{"formula": "MgCrO4", "sg": "Cmcm", "case": "Li on Mg's site", "xc": "r2SCAN with HSE06 band edges", "remark": "further charges may be stable", "transition level above valence band (0/-1) [eV]": 0.93, "transition level below conduction band (0/-1) [eV]": 2.85}
{"formula": "Ti3PO2", "sg": "P-3m1", "xc": "DFT-r2SCAN", "absorption of a small sphere in water (400 to 700 nm) [μm²/μm³]": 27, "absorption of a small sphere in water (700 to 1350 nm) [μm²/μm³]": 3.7}
{"formula": "K2O", "sg": "P4_2/mnm", "experiment": "K2O (Fm-3m): static permittivity 16 (at 450 MHz)", "xc": "N12", "remark": "doubtful", "static dielectric constant": 10.2}
{"formula": "SrTi2N3", "sg": "Immm", "xc": "DFT-PBEsol", "shear modulus [GPa]": 107, "Young's modulus [GPa]": 267}
{"formula": "Mg4RhZn", "sg": "I422", "xc": "r2SCAN-L", "density [g/cm³]": 4.00}
{"formula": "Co2NiGe", "sg": "P4/mmm", "xc": "DFT-r2SCAN", "electrons per atom (filled shells, Co 3d)": 7.8, "band centre from the Fermi level (filled shells, Co 3d) [eV]": -2.52, "electrons per atom (filled shells, Ni 3d)": 8.9, "band centre from the Fermi level (filled shells, Ni 3d) [eV]": -2.01, "electrons per atom (filled shells, Ge 4s)": 1.5, "band centre from the Fermi level (filled shells, Ge 4s) [eV]": -9.78}
{"formula": "ErNi4P2", "sg": "P4_2/mnm", "case": "(110) slab, no spin", "xc": "DFT-r2SCAN", "surface energy [J/m²]": 1.93}
{"formula": "Ti2IrB2", "sg": "P4/mbm", "xc": "DFT-r2SCAN", "field gradient Vzz (Ti) [×10²¹ V/m²]": 1.44, "field gradient's asymmetry (Ti)": 0.86, "quadrupole coupling size (Ti) [MHz]": 8.59, "highest NQR line (Ti) [MHz]": 1.69, "field gradient Vzz (B) [×10²¹ V/m²]": 0.17}
{"formula": "Nb3SnC", "sg": "Cmcm", "case": "+3% biaxial strain in the (100) plane", "xc": "EV93", "remark": "doubtful", "density of states within about 0.2 eV of the Fermi level [states/eV per atom]": 0.707}
{"formula": "Rb3Br2Cl", "sg": "P-3m1", "xc": "r2SCAN+rVV10", "volume [Å³ per atom]": 38.4}
{"formula": "BeMoO4", "sg": "F-43m", "case": "(110) surface", "xc": "DFT-PBEsol", "surface ionization energy [eV]": 8.34}
{"formula": "SrCoS2O8", "sg": "C2/m", "case": "on the lattice of BaCoS2O8", "xc": "HISS", "net magnetic moment [μB per atom]": 0.25}